DFT results

With MACE-MPA-0 (machine-learned potential), we obtain for BaPtCdSn2 (Imm2) a volume per atom of 27.6 Å^3/atom.
With r²SCAN shifted to the HSE06 gap, we obtain for BiAuOS (P2_1) a long-wavelength limit of the optical refractive index n∞ of 2.80, an optical dielectric constant of 7.84, a refractive index at a wavelength of 589 nm of 3.17, an optical anisotropy Δn in the long-wavelength limit of 0.067, a birefringence at 589 nm of 0.161 and an E_onset (direct absorption, α = 1/μm) of 2.16 eV.